{"formula": "BaMg₆Ga₂", "sg": "P4/mmm", "case": "(001) surface", "xc": "r2SCAN meta-GGA", "r2SCAN E_ads(H₂, molecular) [eV]": -0.07}